Simulation summary

Q: What does r2SCAN+rVV10 give for EuBrCl2 (No. 6)?
A: The cell volume V (Z = 2) is 210.1 Å³ and the volume per atom is 26.26 Å³.

Task: estimate the DFT (PBEsol) result for Li2NbVF6 (R3) (remark: doubtful).
Answer: cell volume V (hexagonal axes, 30 atoms) 306.8 Å³

Q: What does hybrid DFT (HSE06) give for Sn2SiC (No. 156)?
A: The unit cell volume is 84.83 Å³ and the number of atoms in the cell is 4.

Task: estimate the DFT (PBEsol) result for ordered In0.5Ga0.5Se (No. 166).
Answer: unit cell volume (hexagonal axes) 268.7 Å³ and number of atoms in the cell 12

Task: estimate the hybrid DFT (HSE06) result for kuramite Cu3SnS4.
Answer: unit cell volume 311.7 Å³, number of formula units Z 2 and volume per atom 19.48 Å³

Q: What does BLYP give for Mo?
A: The cell volume V is 32.91 Å³, the number of atoms in the cell is 2 and the volume per atom is 16.45 Å³.

Q: What does DFT (r2SCAN) give for PtNi4CuAl4 (No. 38)?
A: The unit cell volume is 242.8 Å³ and the number of formula units Z is 2.

Q: What does DFT (r2SCAN) give for Co6InN3 (No. 47)?
A: The cell volume V is 110.8 Å³, the number of formula units Z is 1 and the volume per atom is 11.08 Å³.

Task: estimate the DFT (r2SCAN) result for LuOI (No. 129).
Answer: cell volume V (Z = 2) 142.7 Å³ and volume per atom 23.78 Å³

Q: What does DFT (PBEsol) give for SrAg4PSb (R3m)?
A: The unit cell volume (hexagonal axes, 21 atoms) is 437.1 Å³.

Q: What does DFT (r2SCAN) give for Sc8Ni2Ir (C2/m)?
A: The cell volume V (Z = 2) is 433.2 Å³.

Task: estimate the r2SCANh result for Y17Ir6SbO36 (P1).
Answer: unit cell volume (Z = 1) 804.6 Å³

Task: estimate the DFT (PBEsol) result for LaY4Cd (No. 123).
Answer: unit cell volume (6 atoms) 178.4 Å³

Q: What does HSEsol give for In4P3Sb (No. 160)?
A: The unit cell volume (hexagonal axes) is 649.9 Å³ and the number of formula units Z is 3.

Task: estimate the hybrid DFT (HSE06) result for HgAsAlSeTe3 (No. 1).
Answer: cell volume 228.4 Å³, number of formula units Z 1 and volume per atom 32.63 Å³

Q: What does PET-OMAD-S (machine-learned potential) give for Zr2Si (P-62m)?
A: The volume of the conventional unit cell (Z = 3) is 173.2 Å³ and the volume per atom is 19.24 Å³.

Task: estimate the EAM (force field) result for Ti4NiPd (No. 65).
Answer: unit cell volume (12 atoms) 196.8 Å³

Task: estimate the DFT (r2SCAN) result for RbKZnS (No. 216).
Answer: unit cell volume (Z = 4) 483.6 Å³

Q: What does vdW-DF2 give for Sn4NO (No. 109)?
A: The unit-cell volume is 654.8 Å³, the number of atoms in the cell is 24 and the volume per atom is 27.28 Å³.

Q: What does DFT (r2SCAN) give for Cu2WO4 (No. 15)?
A: The unit cell volume (Z = 4) is 351.7 Å³ and the volume per atom is 12.56 Å³.

Q: What does DFT (PBEsol) give for Cd3ZnS3Se (No. 44)?
A: The unit cell volume is 768.6 Å³, the number of formula units Z is 4 and the volume per atom is 24.02 Å³.

Task: estimate the DFT (r2SCAN) result for Fe2As (No. 38).
Answer: unit-cell volume (18 atoms) 240.3 Å³

Task: estimate the PET-MAD-S 1.6 (machine-learned potential) result for RhCd (P63/mmc).
Answer: cell volume 79.17 Å³ and number of atoms in the cell 4

Task: estimate the DFT (PBEsol) result for CsKS3 (No. 36).
Answer: unit-cell volume 590.6 Å³ and number of atoms in the cell 20

Task: estimate the revTPSS result for VW3Ge4Si4 (Imm2).
Answer: unit cell volume (Z = 2) 333.3 Å³

Q: What does r2SCAN+U+rVV10 give for BaCa2MnCl8 (No. 10)?
A: The volume of the conventional unit cell is 336.7 Å³ and the number of atoms in the cell is 12.

Q: What does Stillinger-Weber (force field) give for ZnHg3Te4 (P-43m)?
A: The volume of the unit cell is 258.5 Å³ and the number of atoms in the cell is 8.

Task: estimate the PET-OMat-S (machine-learned potential) result for LaFe3B4O12 (R32) (remark: not the ground state).
Answer: volume of the unit cell (hexagonal axes) 633.9 Å³, number of formula units Z 3 and volume per atom 10.57 Å³

Task: estimate the DFT (PBEsol) result for SrZnSi (No. 194).
Answer: unit-cell volume (Z = 2) 138.6 Å³

Q: What does MACE-MPA-0 (machine-learned potential) give for Ge3Si (No. 122)?
A: The unit cell volume is 359.5 Å³ and the number of formula units Z is 4.

Q: What does DFT (PBEsol) give for Mn2Pd4InP (No. 166)?
A: The unit cell volume (hexagonal axes, Z = 3) is 354.0 Å³.

Task: estimate the SCAN result for HfZrAl4 (No. 216).
Answer: unit cell volume 413.1 Å³ and number of formula units Z 4